Ba2YbIrO6 (barium ytterbium iridium oxide) [Fm-3m, #225], T = 300 K by r²SCAN => median mean free path of heat carriers 17 nm, thermal-conductivity-weighted median phonon group velocity 2.3 km s⁻¹, median τph (heat carriers) 8.2 ps
Ca2(Se2O5)(SeO3) [P-1, #2], chlorine atom occupying an oxygen lattice site, 2i site at (0.25, 0.07, 0.96) by r²SCAN with HSE06 band edges => E_ZPL (electron capture, initial charge +1) 2.57 eV, lattice relaxation energy for electron capture by the +1 charge state 1.84 eV, average phonon energy for electron capture in charge state +1 39 meV, lower-bound estimate of the Huang–Rhys parameter S for electron trapping in charge state +1 46.9, classical activation energy for non-radiative electron capture by a centre of charge +1 0.07 eV
Hf7V9Si8 (hafnium vanadium silicide) [P4mm, #99], (001) surface plane by r²SCAN => surface energy σ 2.39 J/m²
La-Mg-Rh compound LaMgRh [Pnma, #62] by r²SCAN => ε1 at 633 nm 3.8, imaginary permittivity ε″ at 633 nm 21
W2RuPt [P4/mmm] by r²SCAN => bulk modulus B 329 GPa
Cs3PtO4 (cesium platinum oxide) [I4/mmm, #139] by r²SCAN => modulus of the Pt atomic spin moment with SO coupling 0.81 Bohr magnetons, modulus of the O atomic spin moment with SO coupling 0.38 Bohr magnetons
amorphous Hf35Ti34Sc31 oxide by r²SCAN+rVV10 (remark: a learned potential made the glass) => harmonic lattice specific heat CV at 100 K 0.163 J g⁻¹ K⁻¹, harmonic lattice specific heat CV at 150 K 0.259 J g⁻¹ K⁻¹, harmonic lattice specific heat CV at 200 K 0.335 J g⁻¹ K⁻¹, harmonic lattice specific heat CV at 250 K 0.392 J g⁻¹ K⁻¹, harmonic lattice specific heat CV at 300 K 0.434 J g⁻¹ K⁻¹, harmonic lattice specific heat CV at 400 K 0.487 J g⁻¹ K⁻¹
Ba2Pb2YCu3O8 [P2221, #17] by r²SCAN => E(VB) − E(VB−1) in the spin channel of the valence-band maximum 0.00 eV
CH8GaN [C2/c, #15] by r²SCAN+rVV10 => energy above hull (E_hull) 110 meV/atom, E_coh 3.25 eV per atom, crystallographic density Dx 1.67 g cm⁻³
VSe2–ML GaS interface by r²SCAN+rVV10 => energy per unit area to separate the interface into unrelaxed slabs 0.241 J/m², interlayer distance 3.50 Å, contact work function 5.23 eV, vacuum level with the sheet relative to that without it -0.109 eV
Y2NiSi3 [P6/mmm] by r²SCAN => g(EF) 0.37 per eV per atom
LiLa2Ni4Si3 (lithium lanthanum nickel silicide) [P-4m2, #115] by r²SCAN => g(EF) 0.71 per eV per atom
CrCoNi3 [P21/m] by r²SCAN+SOC => spin magnetization μ₀M 0.68 T
spinel CuTi2S4 by r²SCAN => largest atomic magnetic moment 0.31 Bohr magnetons, volume magnetization μ0M 0.07 T, abs(P(EF)) 55 %, energy of the lowest non-ferromagnetic order relative to the ferromagnetic state 7 meV per magnetic atom
Hf2TaN3 (hafnium tantalum nitride) [P-3m1, #164] by r²SCAN => crystallographic density Dx 14.28 g cm⁻³, decomposition energy ΔEd (compound minus competing phases) 147 meV/atom, E_coh 7.43 eV per atom, density of states at the Fermi level 0.32 per eV per atom
MgSiAs2(100)/CsS(011) by r²SCAN+rVV10 => work of separation per unit area 0.81 J/m², shortest distance across the interface 2.05 Å, interfacial dipole energy 2.15 eV
amorphous Al89Si11 oxide by r²SCAN+rVV10 (remark: a learned potential made the glass) => clamped-ion relative permittivity 2.71, εs 7.32
HfTi2IrAu2Al3 [Amm2, #38] by r²SCAN => unscreened plasma energy of the conduction electrons 2.58 eV, minimum unscreened plasma energy over polarizations 1.96 eV, lowest plasmon energy 15.60 eV, −ε′/ε″ (633 nm) 0.01, fraction of incident sunlight absorbed by an opaque specimen 45 %, visible transmittance T_vis at a film thickness of 10 nm 24 %
Sr-Ir compound Sr2Ir [Fm-3m, #225] by HSE12s+SOC => computed band gap Eg 0.00 eV
elpasolite Cs2NaLuF6 by r²SCAN => bandgap (r2SCAN, SOC not included) 7.03 eV
Sc3CuS (scandium copper sulfide) [Cmcm, #63], (001) surface plane, outermost layer a half layer of Sc, subsurface ScCu by r²SCAN => workfunction 3.36 eV
Zr-Ni-Rh compound Zr5Ni2Rh [I4/mcm, #140] by r²SCAN => main component Vzz of the EFG tensor at Ni 5.50 ×10²¹ V/m², EFG asymmetry (Ni) 0.40, magnitude of the Ni quadrupole coupling constant 21.5 MHz, highest nuclear quadrupole resonance frequency of nickel 11.0 MHz, main component Vzz of the EFG tensor at Rh -4.80 ×10²¹ V/m², EFG asymmetry (Rh) 0.00
Pb2SnGeTe4 [Cm, #8] by HSE06 => computed band gap Eg 0.93 eV
L12 FePt3 [Pm-3m, #221], under an applied pressure of 10 GPa by LDA (remark: not the ground state) => density of states within about 0.2 eV of the Fermi energy 1.334 states/eV per atom, ⟨vF⟩ 2.959 10⁵ m/s, spin polarization around the Fermi energy -41.70 %, maximum spin magnetic moment on a single atom 3.024 Bohr magnetons [lab value: FePt3 (Cu3Au type, Pm-3m) at ambient pressure: ordered moment 3.3 μB (for Fe, 0 K, saturation moment)]
Pd-Cu-Bi compound Pd4CuBi [C2/m, #12] by r²SCAN => average partial charge on palladium by Bader partitioning -0.22 e, average partial charge on copper by Bader partitioning 0.24 e, average partial charge on bismuth by Bader partitioning 0.64 e
ZrGeTe3Se [Cmc21] by r²SCAN+rVV10 => elastic stiffness constant C44 20.9 GPa, elastic stiffness constant C55 21.8 GPa, elastic stiffness constant C66 12.7 GPa
Ti-Cu-Zn compound TiCu4Zn [Pmmm, #47] by r²SCAN => optical reflectivity R at 450 nm 49 %, optical reflectivity R at 550 nm 60 %, optical reflectivity R at 633 nm 64 %, optical reflectivity R at 650 nm 65 %
RbCaGeBr5 [C2/c] by r²SCAN+rVV10 shifted to the HSE06 gap => n at 589 nm along the indicatrix axis 20° from the crystallographic c axis 1.91, nb(589 nm) 1.91, index of refraction at 44° to the a-axis for a wavelength of 589 nm 2.00
CrCoSi2 [P21] by r²SCAN => magnetic moment 0.20 μB per atom
LaRh2Ga2 [I4/mmm] by r²SCAN => average partial charge on lanthanum by Bader partitioning 1.59 e, average partial charge on rhodium by Bader partitioning -0.84 e, average partial charge on gallium by Bader partitioning 0.04 e
Cu2GaBS4 [I-4, #82] by r²SCAN => Pugh's ductility index (B/G) 2.02, longitudinal wave velocity 6.26 km s⁻¹, shear sound velocity 3.42 km s⁻¹, Debye sound velocity vD 3.82 km s⁻¹, Debye temperature θD 449 K, κph,min 1.1 W/mK
TiTeSe4 [Imma] by r²SCAN+rVV10 => Pugh's ductility index (B/G) 1.61, longitudinal wave velocity 3.61 km s⁻¹, shear sound velocity 2.10 km s⁻¹, Debye sound velocity vD 2.33 km s⁻¹, Debye temperature θD 235 K, κph,min 0.50 W/mK